First-principles data

Compound & Symmetry & Theory & Result \\
\hline
Cs2PoI6 & Fm-3m & GAM & unit cell volume (36 atoms) 1857 Å³ \\
Pd2TeSe6 & P-31m & DFT (PBEsol) & unit cell volume (Z = 1) 187.2 Å³ \\
Cd4S3Se & P3m1 & PET-MAD-S 1.6 (machine-learned potential) & unit cell volume 209.4 Å³; number of formula units Z 1 \\
zinc-blende InP & - & GFN1-xTB (tight binding) & unit cell volume (8 atoms) 213.4 Å³ \\
CoPtGeSi & P21 & DFT (PBE) & unit cell volume 113.5 Å³; number of formula units Z 2 \\
RbMgTlF4 & I4mm & SevenNet-l3i5 (machine-learned potential) & unit cell volume 241.3 Å³; number of formula units Z 2 \\
Mn2SeTe & P4mm & rev-vdW-DF2 & unit cell volume 80.27 Å³; number of formula units Z 1; volume per atom 20.07 Å³ \\
Ti2Te & I4/mmm & HSE06 hybrid DFT & unit cell volume 107.2 Å³; number of atoms in the cell 6 \\